When triclinic MoAu₄Te₄ in P1̄, #2 is calculated with r2SCAN+rVV10, the ΔHf is -0.04 eV/atom.
We ran r2SCAN shifted to the HSE06 gap on Li2AgBi3Se6 in C2/m and found that its theoretical offset of the absorption onset above the band gap is 0.61 eV, its energy at which direct absorption first reaches 10 per micrometre is 2.05 eV, its α at 589 nm (direct transitions only) is 12 per μm and its maximum theoretical PV efficiency for a 0.5-micrometer-thick absorber (direct absorption only) is 17.3 %.
When Ba5PbS6 in C2/m is calculated with r2SCAN+rVV10, the sulfur 3p band centre (filled states only, valence band top at zero) is -0.96 eV.
When monoclinic PdMnO₄ in C2/m, #12 is calculated with r2SCAN+U+rVV10, the in-plane electron mass is 0.87 m_e, the electron effective mass mn* (density of states) is 2.8 m_e, the effective density of states in the conduction band at 300 K is 1.2e+20 cm^-3, the splitting between the lowest CB and the next like-spin CB is 0.25 eV, the hole effective mass is 2.6 m_e and the in-plane hole mass is 2.9 m_e.
When trigonal Zn₂AuPd₂Sc in P3̄m1, #164 is calculated with r²SCAN, the mean net atomic charge of Sc from Bader analysis is 1.66 e, the mean net atomic charge of Pd from Bader analysis is -0.76 e, the mean net atomic charge of Au from Bader analysis is -0.90 e and the mean net atomic charge of Zn from Bader analysis is 0.38 e.
We ran r2SCAN0 on α-CF₄ in C2/c, #15 (under an applied pressure of 4 GPa) and found that its theoretical band gap is 13.94 eV.
When cobalt at the vanadium position in thortveitite-type V₂Zn₂O₇ (doped with 25% cobalt) is calculated with r²SCAN, the lattice parameter a is 6.218 angstrom, the lattice parameter b is 8.650 angstrom, the c lattice constant is 4.947 angstrom, the mean dopant–neighbour distance over the 4 closest atoms is 1.741 angstrom and the relative change in volume per atom is -2.136 %.
When BaPtAl4 in Pmma is calculated with r²SCAN, the g(EF) is 0.22 per eV per atom.